{"formula": "Ag₅ZnLa₄", "sg": "Amm2", "xc": "DFT (PBEsol)", "remark": "without LO-TO splitting", "highest Γ-point phonon frequency [cm⁻¹]": 171}
{"formula": "WNaO₂N", "sg": "P2₁2₁2₁", "xc": "HSE06+D3", "net magnetization [μB/atom]": 0.00}
{"formula": "a-Zr₀.₈Al₀.₂O₁.₃₈N₀.₃₅ deposited on Ge", "xc": "DFT (r2SCAN)", "remark": "a learned potential made the glass; this method failed its lab check", "insulator mass density ρ [g cm⁻³]": 4.844, "ε_inf (insulator)": 4.697}
{"formula": "Zn₅AuCo", "sg": "P4/mmm", "xc": "DFT (r2SCAN)", "size of the spin moment per cobalt atom with spin-orbit interaction included [μ_B]": 1.50}
{"formula": "PbS2", "sg": "I4/mcm", "xc": "a search for surface states (r2SCAN+rVV10)", "remark": "a narrow gap among heavy atoms, without spin-orbit coupling", "calculated extent of unoccupied surface states into the band gap [eV]": 0.00, "calculated extent of occupied surface states into the band gap [eV]": 0.00, "calculated energy range of the band gap covered by surface states [eV]": 0.00}
{"formula": "AlGaNb₄", "sg": "P4/mcc", "xc": "DFT (r2SCAN)", "ħω_p [eV]": 3.66, "rms Fermi velocity ⟨v_F²⟩^(1/2) [×10⁵ m/s]": 3.89, "interconnect figure of merit ρλ [×10⁻¹⁶ Ω m²]": 14.8, "minimum plasma energy ħω_p [eV]": 3.39, "plasma frequency along the direction where it is highest [eV]": 4.15, "product of resistivity and electron mean free path along the most favourable axis [×10⁻¹⁶ Ω m²]": 11.0}
{"formula": "MgHgSi2P4", "sg": "I-4", "case": "Tb on Hg's site, in the growth that favours it most", "xc": "r2SCAN with HSE06 band edges", "defect formation energy ΔHD,q (q = +1, EF = EV) [eV]": 0.45, "defect formation energy ΔHD,q (q = 0, EF = EV) [eV]": 2.40, "defect formation energy ΔHD,q (q = -1, EF = EV) [eV]": 4.83, "defect formation energy ΔHD,q (q = -2, EF = EV) [eV]": 7.33}
{"formula": "NpCl₃", "sg": "P6₃/m", "xc": "r2SCAN+U", "formation energy per atom [eV atom⁻¹]": -2.46, "experiment": "formation enthalpy = -904 kJ/mol (hexagonal, 298 K)"}
{"formula": "Mg5Au3", "sg": "I4/mcm", "xc": "DFT (r2SCAN)", "ħω_p [eV]": 4.82, "rms Fermi velocity ⟨v_F²⟩^(1/2) [×10⁵ m/s]": 9.44, "interconnect figure of merit ρλ [×10⁻¹⁶ Ω m²]": 21.0, "minimum plasma energy ħω_p [eV]": 4.70, "plasma frequency along the direction where it is highest [eV]": 4.88, "product of resistivity and electron mean free path along the most favourable axis [×10⁻¹⁶ Ω m²]": 21.0}
{"formula": "Ga₅MgO₈", "sg": "F4̄3m", "xc": "DFT (r2SCAN)", "density ρ [g cm⁻³]": 5.58, "ΔE vs. competing phases [meV per atom]": 117, "cohesive energy [eV atom⁻¹]": 4.84, "Fermi-level density of states [per eV per atom]": 0.09}
{"formula": "anatase TiO₂", "case": "-2% biaxial strain in the (001) plane", "xc": "DFT (r2SCAN)", "total energy per atom referenced to zero strain [meV per atom]": 9.005, "average in-plane normal stress (+ tensile, − compressive) [GPa]": -6.077}
{"formula": "Fm-3m RbCl(110) on I4/mmm Ba2PbO4(110), fit 2", "xc": "r2SCAN+rVV10", "work of separation [J m-2]": 0.441, "shortest interatomic distance across the interface [Å]": 2.63, "dipole-induced potential shift at the interface [eV]": -0.669}
{"formula": "Zn3InGaO6", "sg": "Cm", "xc": "DFT (r2SCAN)", "hole effective mass along b [m0]": 5.7, "a-axis hole effective mass [m0]": 6.1}
{"formula": "La₄O₄SeS₂", "sg": "Amm2", "xc": "DFT (r2SCAN)", "electron band mass [m0]": 0.46}
{"formula": "Sc1.8In0.2Si2O7", "sg": "C2/m", "case": "random alloy", "xc": "DFT (r2SCAN)", "average Sc–O bond length [Å]": 2.13, "average In–O bond length [Å]": 2.17}
{"formula": "SC16 GaAs", "sg": "Pa-3", "case": "electrons", "xc": "r2SCAN + spin-orbit coupling", "remark": "The undoped crystal's own electrons and holes change the coefficient by 10 μV/K or more up to 10¹⁸ per cm³ at 300 K, up to 10¹⁹ at 600 K and up to 10¹⁹ at 900 K, and the second set's often at heavier doping and lower temperature too. Those values hang on the gap, and on giving electrons and holes the same relaxation time. r2SCAN can close a real gap", "maximum power factor per unit relaxation time (PF/τ) for Seebeck magnitudes ≥ 100 μV/K at 600 K [×10¹⁰ W/(m K² s)]": 28}
{"formula": "AuTi₄SiC₂", "sg": "P6̄m2", "xc": "PET-MAD-S 1.6 (machine-learned potential)", "bulk modulus B [GPa]": 151}
{"formula": "AgZr₃N", "sg": "Cmcm", "case": "(0 1 1) facet", "xc": "DFT (r2SCAN)", "surface energy σ [J m-2]": 1.76}
{"formula": "CoTa₂As", "sg": "P2₁/m", "xc": "DFT (r2SCAN)", "minimum cobalt–arsenic bond distance d_min [Å]": 2.34, "minimum tantalum–cobalt bond distance d_min [Å]": 2.51}
{"formula": "MgIn2Te4", "sg": "P-42m", "xc": "DFT (r2SCAN)", "electron band mass [m0]": 0.16}
{"formula": "Li₂Sr₈B₂₂O₄₃H₂", "sg": "P1̄", "xc": "DFT (r2SCAN)", "C24 [GPa]": -3.2, "C25 [GPa]": -3.0, "C26 [GPa]": -0.9, "C34 [GPa]": -4.2, "C35 [GPa]": 7.4, "C36 [GPa]": 4.1}
{"formula": "SnPtMg₂Sr", "sg": "Fmm2", "xc": "hybrid DFT (HSE06)", "volume [A^3/atom]": 24.9}
{"formula": "Al₅In₂As₅Sb₂", "sg": "R3m", "xc": "DFT (r2SCAN)", "harmonic mean of the directional hole effective masses [m0]": 0.214}
{"formula": "NpTe", "sg": "Fm3̄m", "xc": "r2SCAN+rVV10", "volume [A^3/atom]": 30.8}